compound  symmetry  method  result
ilmenite-type LiNbO3  R-3  PBEsol  volume of the conventional unit cell (hexagonal axes, 30 atoms) 330.6 Å³
NiCu4  C2/m  PET-OMat-S (machine-learned potential)  volume of the conventional unit cell 115.3 Å³; number of atoms in the cell 10; volume per atom 11.53 Å³
hexagonal HfWN2  P-6m2  BEEF-vdW  volume of the conventional unit cell 51.08 Å³; number of atoms in the cell 4
monoclinic Pb2SnZnTe4  C2/m  PBEsol  volume of the conventional unit cell 478.5 Å³; number of formula units Z 2